Computed values

delta′-NbN, +2% biaxial strain in the (0001) plane by DFT-PBEsol (remark: without LO-TO splitting) -> top zone-centre optical mode 644 cm^-1